First-principles data

Formula; Symmetry; Functional; Remark; Result
hexacelsian (BaAl2Si2O8); P-3; r2SCAN; -; magnetic moment 0.00 μB/formula unit
La4MgMn3O12; P-1; r²SCAN+U; -; total spin moment per formula unit 11.0 μB
ScSb3Te6; P-1; r²SCAN+rVV10; -; total magnetic moment per formula unit 0.00 μB
Cs3BiCl6; P21/c; PBE; -; total spin moment per formula unit 0.00 μB
ZnAl2SiN4; Pmn2_1; r²SCAN+rVV10; -; magnetic moment 0.00 μB/formula unit
Rh2FeGa; I4/mmm; r2SCAN; -; total magnetic moment per formula unit 4.51 μB
Cu3Mn; R-3m; PBEsol; not the ground state; total magnetic moment 3.46 μB/formula unit
Fe2CoNi; P4/mmm; PBE; -; magnetic moment per formula unit 8.09 μB
RbFeO2; P-62c; r2SCAN; -; magnetic moment 0.00 μB per formula unit
Ca2PtH4; I4/mmm; r2SCAN; -; net moment 0.00 μB per formula unit
Na3SrTa4O12; Im-3; r2SCAN; -; magnetic moment 0.00 μB per formula unit
NaGdFe2Ti4O12; P4_2mc; r²SCAN+U; the magnetic order is undecided; magnetic moment 15.0 μB per formula unit
Zr5MnAl3; P6_3/mcm; r2SCAN; -; net magnetic moment per formula unit 0.00 μB
IrGa3; P4_2/mnm; r2SCAN; -; total spin moment per formula unit 0.00 μB
SrCa2N2; P-3m1; PBEsol; -; magnetic moment per formula unit 0.00 μB
Cs2IrOCl5; Cmcm; r²SCAN+rVV10; -; total magnetic moment 0.00 μB per formula unit
RbF; Pm-3m; r2SCAN; -; magnetic moment 0.00 μB per formula unit
CaZnFe2O6; R3; r2SCAN; -; magnetic moment 0.00 μB/formula unit
TlBiTe2; R-3m; r2SCAN; -; magnetic moment 0.00 μB/formula unit
Sc3TiRh4AsTe3; P-42m; r2SCAN; -; total magnetic moment 0.00 μB/formula unit
Sc3Co2Ga4; C2/m; r2SCAN; -; total spin moment per formula unit 0.00 μB
NaVCl3; Cmcm; r2SCAN; -; total spin moment per formula unit 0.00 μB
Y3AlN; Pm-3m; r2SCAN; -; magnetic moment 0.00 μB/formula unit
KSmHf2O6; Pmn2_1; r2SCAN; 4f moments left out; magnetic moment per formula unit 0.00 μB